## L21 MnRh2Al
r²SCAN+SOC results
remark: other calculations of this phase find no net moment
net moment: 4.35 μB/formula unit

## Mg3Nb6O11 (P-3m1)
DFT-r2SCAN results
magnetic moment: 0.00 μB/formula unit

## Sc6MgHf2 (P-6m2)
DFT-r2SCAN results
net moment per formula unit: 0.00 μB

## ZrVS4 (P2/m)
HSE06+D3(BJ) results
remark: another spin order may be lower
magnetic moment per formula unit: 1.00 μB

## Mo2Rh3Co3 (Amm2)
DFT-PBEsol results
remark: other calculations of this phase find no net moment
total magnetic moment: 1.54 μB/formula unit

## CrPt6Cu (Fm-3m)
PBEsol+SOC results
remark: other calculations of this phase find no net moment
magnetic moment: 2.02 μB per formula unit

## Ti15O14N7 (R3)
DFT-r2SCAN results
total magnetization per formula unit: 0.00 μB

## EuRe2SiC (Cmcm)
PBE+U results
net magnetic moment: 0.00 μB per formula unit

## BeInF5 (Pnma)
r²SCAN+rVV10 results
magnetic moment: 0.00 μB/formula unit

## DyCrB4 (Pbam)
r²SCAN+rVV10 results
remark: 4f moments left out
magnetic moment: 0.00 μB/formula unit

## Mn8Ni6Ge3 (Pm-3m)
DFT-r2SCAN results
total magnetic moment: 0.00 μB per formula unit

## Zn2TeSe (R3m)
DFT-HSE06 results
total magnetic moment: 0.00 μB/formula unit

## Tl2Ir2O7 (P3121)
DFT-r2SCAN results
total magnetic moment: 1.50 μB per formula unit

## Rh16HfW7O48 (Fmmm)
DFT-r2SCAN results
remark: the magnetic order is undecided
total magnetization per formula unit: 1.93 μB

## 2H-copper indium oxide (P63/mmc)
DFT-r2SCAN results
net magnetic moment: 0.00 μB/formula unit

## Bi2Po2Te (P-3m1)
rev-vdW-DF2 results
net magnetic moment: 0.00 μB per formula unit

## Ti5Si2N3 (R-3m)
DFT-r2SCAN results
total spin moment per formula unit: 0.00 μB

## NaZnAsO4 (sodium zinc arsenate) (P63)
DFT-HSE06 results
magnetic moment per formula unit: 0.00 μB

## BaZn2Ge2 (I4/mmm)
DFT-PBE results
net magnetic moment: 0.00 μB per formula unit

## MgPtO2(OH)2 (C2/m)
DFT-r2SCAN results
total magnetic moment: 0.00 μB per formula unit

## YMo5 (P21/c)
DFT-r2SCAN results
net moment per formula unit: 0.08 μB

## La6SnAs4 (Cmcm)
r²SCAN+rVV10 results
total spin moment per formula unit: 0.9 μB

## Mn3Pd12Cu (P4/mmm)
DFT-r2SCAN results
magnetic moment per formula unit: 0.00 μB

## Pt2CoAl (P4/mmm)
DFT-r2SCAN results
net magnetic moment: 0.00 μB/formula unit

## MgAl2Si2 (P-3m1)
DFT-r2SCAN results
magnetic moment: 0.00 μB per formula unit

## RhGe3P3 (Cm)
DFT-r2SCAN results
total magnetic moment: 0.00 μB per formula unit

## Zn2InGaO5 (R3m)
DFT-r2SCAN results
net magnetic moment: 0.00 μB/formula unit

## Na3ErCl6 (P-31c)
r²SCAN+rVV10 results
remark: 4f moments left out
magnetic moment: 0.00 μB/formula unit

## LaPd (Pnma)
DFT-r2SCAN results
total magnetic moment: 0.00 μB per formula unit

## Y3O4Br (Cmcm)
DFT-r2SCAN results
net magnetic moment: 0.00 μB per formula unit

## La2MgBi (P4/mmm)
r²SCAN+rVV10 results
net moment per formula unit: 0.00 μB

## PdMnO2 (R-3m)
DFT-HSE06 results
remark: another spin order may be lower
net moment per formula unit: 3.99 μB